Crystal, Space group, Theory, Real part of the relative permittivity at 633 nm, ε_2 at 633 nm
VFeRh2, P4/mmm, DFT (r2SCAN), 8.0, 49
Mo15Se19, R-3c, DFT (r2SCAN), 12, 8.4
La2Nb2N5, C2/m, DFT (r2SCAN), 7.9, 3.4
Mg5Au6, Immm, DFT (r2SCAN), -28, 17
Ta3Nb4, I4/mmm, DFT (r2SCAN), -2.3, 11
Fe2P-type Pt2Ge, -, DFT (r2SCAN), 3.8, 32
Ti3BO, Cmcm, DFT (r2SCAN), 1.7, 18
Ti3Co4Sn, P4/mmm, DFT (r2SCAN), 22, 26